compound & method & computed band gap [eV] & observed \\
\hline
herzenbergite (SnS) & HSE06 hybrid DFT & 1.18 & band gap = 1.08 eV (orthorhombic) \\